Calculated properties

- Tl₂CaPbBr₆ (Fm3̄m): DFT (PBEsol) me* 0.51 m_0
- Ra₂YWO₆ (R3̄m): r2SCAN+U ⟨μ_spin(W)⟩ including induced moments 1 Bohr magnetons
- CaRh₄B (P6/mmm): r2SCAN meta-GGA ε2^inter(0.5 eV) 85, ε2^inter(0.75 eV) 60, ε2^inter(1 eV) 49, ε2^inter(1.25 eV) 36, ε2^inter(1.5 eV) 29, ε2^inter(2 eV) 21
- Ba₂In (Pnma): r2SCAN meta-GGA magnetization 0.044 T, spin polarization at the Fermi level -17 %